r2SCAN gives PbCd2O4 (space group Pbam) a density of 8.78 g/cm³, an energy above competing phases of -14 meV/atom and a cohesive energy of 3.51 eV/atom.

PBEsol gives cubic NbRuAs (space group F-43m) a calculated least direct gap of 1.52 eV.

optB86b-vdW predicts that PbSb2Te4 (space group R-3m) has a magnetic moment of 0.0 μB per atom.

HSE06 predicts that tetragonal rubidium tetrafluoroaluminate (space group P4/mmm) has a formation energy of -3.5 eV per atom.